CaRu2C2 (space group Fddd)
functional: DFT-r2SCAN
volume of the unit cell (Z = 8): 537.6 Å³
volume per atom: 13.44 Å³

C6H8AuCl5N4 (space group C2/c)
functional: r2SCAN+rVV10
volume of the unit cell: 1300 Å³
number of formula units Z: 4

MgHfIrAl (space group F-43m)
functional: SCAN
volume of the unit cell (16 atoms): 254.2 Å³
volume per atom: 15.89 Å³

AgInS2 (space group R-3m)
functional: DFT-r2SCAN
volume of the unit cell (hexagonal axes): 239.4 Å³
number of atoms in the cell: 12
volume per atom: 19.95 Å³

PdAg2Sn (space group Fm-3m)
functional: rVV10
volume of the unit cell (Z = 4): 299.4 Å³

YB4 (space group P4/mbm)
functional: BLYP
volume of the unit cell: 207.4 Å³
number of atoms in the cell: 20

FeTi2O5 (space group Cmcm)
functional: DFT-HSE06
volume of the unit cell: 366.7 Å³
number of formula units Z: 4
volume per atom: 11.46 Å³

Ga (space group Cmcm)
functional: MS1
volume of the unit cell: 73.20 Å³
number of atoms in the cell: 4

SrNiPdGaSi (space group Pma2)
functional: MACE-MPA-0 (machine-learned potential)
volume of the unit cell (Z = 4): 367.8 Å³

Mg3ZnS3Se (space group P3m1)
functional: DFT-PBEsol
volume of the unit cell: 180.3 Å³
number of atoms in the cell: 8
volume per atom: 22.54 Å³

NaY2RuO6 (space group P21/c)
functional: DFT-r2SCAN
volume of the unit cell (20 atoms): 242.6 Å³

NaAlAsO4F (space group C2/c)
functional: DFT-PBEsol
volume of the unit cell (Z = 4): 361.0 Å³
volume per atom: 11.28 Å³

Ba2ZrFeO6 (space group Fm-3m)
functional: PET-OMat-S (machine-learned potential)
volume of the unit cell: 564.2 Å³
number of formula units Z: 4

HfWO5 (space group I4mm)
functional: PET-OMAD-S (machine-learned potential)
volume of the unit cell: 268.4 Å³
number of atoms in the cell: 14
volume per atom: 19.17 Å³

NbRuCu (space group I4mm)
functional: AM05
volume of the unit cell (Z = 2): 85.86 Å³

Co2Ag3Cu11 (space group P3m1)
functional: DFT (LDA)
volume of the unit cell: 191.2 Å³
number of atoms in the cell: 16
volume per atom: 11.95 Å³

Ta2Pd2GeSi (space group Pmc21)
functional: r2SCAN+rVV10
volume of the unit cell: 182.4 Å³
number of formula units Z: 2
volume per atom: 15.20 Å³

CuAu-ordered Ga2PAs (space group P-4m2)
functional: PET-OMAD-S (machine-learned potential)
volume of the unit cell: 85.47 Å³
number of formula units Z: 1

Na2PbGeS4 (space group C2/m)
functional: PET-OMat-S (machine-learned potential)
volume of the unit cell (16 atoms): 359.9 Å³

HfTa2Si2C5 (space group R3m)
functional: optPBE-vdW
volume of the unit cell (hexagonal axes): 398.0 Å³
number of atoms in the cell: 30

SnSi2O6 (space group Ima2)
functional: MACE-MPA-0 (machine-learned potential)
volume of the unit cell (Z = 4): 577.5 Å³

Cr3F8 (space group C2/m)
functional: r2SCAN+U
volume of the unit cell: 314.4 Å³
number of atoms in the cell: 22

Ga4BNP4 (space group R3m)
functional: DFT-r2SCAN
volume of the unit cell (hexagonal axes, 30 atoms): 499.8 Å³
volume per atom: 16.66 Å³

Ag2IBr (space group P4/nmm)
functional: DFT-PBE
volume of the unit cell (8 atoms): 217.3 Å³

BaMgTa2O6 (space group Fm-3m)
functional: DFT-r2SCAN
volume of the unit cell: 525.6 Å³
number of atoms in the cell: 40
volume per atom: 13.14 Å³

ErBiO4 (space group P2/c)
functional: DFT-r2SCAN
volume of the unit cell: 153.7 Å³
number of atoms in the cell: 12

hcp Al (space group P63/mmc)
functional: DFT-r2SCAN
volume of the unit cell (2 atoms): 31.87 Å³

marcasite-type FeP2
functional: PET-OMAD-S (machine-learned potential)
volume of the unit cell (Z = 2): 73.82 Å³
volume per atom: 12.30 Å³

CrMoO6 (space group P4mm)
functional: DFT-PBEsol
volume of the unit cell: 107.3 Å³
number of atoms in the cell: 8

K2NbO2N (space group Cmc21)
functional: r2SCAN+rVV10
volume of the unit cell (Z = 4): 475.4 Å³

In2Ga3As2Sb3 (space group R3m)
functional: r2SCAN+rVV10
volume of the unit cell (hexagonal axes): 852.5 Å³
number of formula units Z: 3

NiAs-type MgSe (space group P63/mmc)
functional: DFT-r2SCAN
volume of the unit cell (Z = 2): 81.80 Å³